Simulation summary

- TaHf2S4TeSe in Cm: HSE06+D3(BJ) cell volume V 390.8 Å³, number of formula units Z 2
- ZrTi2MoZn2 in Cmmm: MACE-MPA-0 (machine-learned potential) cell volume (12 atoms) 201.3 Å³
- Rb2CaBr2I2 in I4/mmm: PET-MAD-S 1.6 (machine-learned potential) cell volume 592.7 Å³, number of atoms in the cell 14
- Si7C in P-43m: GFN1-xTB (tight binding) cell volume (Z = 1) 151.1 Å³, volume per atom 18.89 Å³
- W2Cu3Pt9Ni2 in Fmm2: EAM (force field) cell volume V 897.7 Å³, number of atoms in the cell 64
- 3R-MoSSe in R3m: PBE+D3(BJ) unit cell volume (hexagonal axes, 9 atoms) 164.4 Å³
- rock-salt NaF in Fm-3m: PET-OMat-S+D3(BJ) (machine-learned potential) volume of the conventional unit cell 98.78 Å³, number of atoms in the cell 8, volume per atom 12.35 Å³
- tetragonal ScUO4 in I4_1/amd, no. 141: PBEsol cell volume V 273.6 Å³, number of atoms in the cell 24
- orthorhombic VB4 in Pnnm, no. 58: r²SCAN unit cell volume (Z = 2) 78.20 Å³, volume per atom 7.820 Å³
- rhombohedral Nb6Re in R-3, no. 148: GFN1-xTB (tight binding) unit-cell volume (hexagonal axes) 381.2 Å³, number of atoms in the cell 21
- trigonal Mn5Ge in P-3m1, no. 164: r²SCAN unit-cell volume 88.20 Å³, number of atoms in the cell 6
- monoclinic Li2CdGeS2Se2 in C2, no. 5: PET-OMAD-S (machine-learned potential) cell volume (Z = 2) 356.5 Å³